With r2SCAN, we obtain for MnCoGe4 in I4/m an elastic modulus c16 of 5.5 GPa.
Calculations on triclinic C25H27N3O4 in P1 with r2SCAN+rVV10 yield an elastic modulus c45 of 0.6 GPa, an elastic modulus c46 of -0.8 GPa and an elastic modulus c56 of 1.3 GPa.
With r2SCAN, we obtain for orthorhombic Ir2MgLa2 in Immm an elastic modulus c44 of 13.2 GPa, an elastic modulus c55 of 16.6 GPa and an elastic modulus c66 of 7.1 GPa.
Calculations on monoclinic RuNiLi4O6 in C2 with r2SCAN+U yield an elastic modulus c11 of 238 GPa, an elastic modulus c12 of 67.7 GPa, an elastic modulus c13 of 44.6 GPa, an elastic modulus c22 of 259 GPa, an elastic modulus c23 of 48.6 GPa and an elastic modulus c33 of 206 GPa.
Calculations on hexagonal Mo2SeS3 in P-6m2 with r2SCAN+rVV10 and r2SCAN yield an elastic modulus c11 of 221 GPa, an elastic modulus c12 of 56.6 GPa, an elastic modulus c13 of 10.6 GPa, an elastic modulus c33 of 48.6 GPa and an elastic modulus c44 of 15.6 GPa.
Calculations on ZnCr3(SO4)6 in R3 with r2SCAN+U yield an elastic modulus c11 of 106 GPa, an elastic modulus c12 of 22.5 GPa, an elastic modulus c13 of 44.1 GPa, an elastic modulus c33 of 102 GPa, an elastic modulus c44 of 43.6 GPa and an elastic modulus c14 of -7.3 GPa.
Calculations on Cd3BeO4 in Pmn21 with r2SCAN yield an elastic modulus c11 of 165 GPa, an elastic modulus c12 of 110 GPa, an elastic modulus c13 of 103 GPa, an elastic modulus c22 of 176 GPa, an elastic modulus c23 of 106 GPa and an elastic modulus c33 of 189 GPa.
With r2SCAN, we obtain for orthorhombic AgMg5Ca6 in Cmmm an elastic modulus c11 of 58.8 GPa, an elastic modulus c12 of 3.7 GPa, an elastic modulus c13 of 22.0 GPa, an elastic modulus c22 of 55.3 GPa, an elastic modulus c23 of 24.0 GPa and an elastic modulus c33 of 37.0 GPa.